Ga$_2$Cu$_2$Sr in No. 139; r²SCAN; total magnetic moment 0.00 μB/formula unit
TaFr$_2$At$_6$ in No. 139; r²SCAN+rVV10; total magnetic moment 0.00 μB per formula unit
CuCl in No. 141; r²SCAN; total moment μ$_{tot}$ 0.00 μB per formula unit
AlNbZr in No. 38; r²SCAN; total magnetic moment 0.00 μB/formula unit